| formula | symmetry | functional | E_form [eV/atom] |
|---|---|---|---|
| La3SnC | Pm-3m | r2SCAN | -0.6 |
| Sr₂PtCuIn₄ | Amm2, no. 38 | r2SCAN | -0.6 |